{"formula": "GaAlO₂", "sg": "R-3m, #166", "xc": "Boltzmann equation in the hybrid HSE06", "ratio of the best direction's lattice thermal conductivity to the worst's at 300 K by the Boltzmann equation in HSE06": 1.89, "lattice thermal conductivity in its worst direction at 300 K by the Boltzmann equation in HSE06 [W/(m K)]": 23.37, "mean width of the phonons, as a share of their frequency, in HSE06 at 300 K [%]": 1.1, "mean lattice thermal conductivity at 300 K by the Boltzmann equation in HSE06 [W/(m K)]": 37.24}